Calculated properties

PET-OMat-S+D3(BJ) (machine-learned potential) predicts that orthorhombic copper silver selenide (AgCuSe) (#63) has a conventional cell volume of 223.1 Å³ and a number of formula units Z of 4.
rVV10 predicts that monoclinic SbBN₂ (#12) has a cell volume V of 225.6 Å³ and a number of atoms in the cell of 16.
PBE+U gives orthorhombic Co₂BiNO₆ (#63) a volume of the unit cell of 478.8 Å³, a number of formula units Z of 4 and a volume per atom of 11.97 Å³.
DFT (PBEsol) predicts that tetragonal LuAgS₂ (#109) has a volume of the unit cell of 324.5 Å³, a number of formula units Z of 4 and a volume per atom of 20.28 Å³.
MS-PBEl predicts that cubic NbNi₄Al (#216) has a cell volume V (Z = 4) of 291.5 Å³.
DFT-LDA gives Ca2Sn3PbTe6 (C2) a conventional cell volume (Z = 2) of 743.8 Å³ and a volume per atom of 30.99 Å³.
HISS+SOC predicts that tetragonal CuCd₂GaSe₄ (#121) has a unit cell volume (16 atoms) of 400.8 Å³.
r2SCAN+rVV10 gives chalcopyrite cadmium silicon arsenide (#122) a cell volume of 378.1 Å³ and a number of atoms in the cell of 16.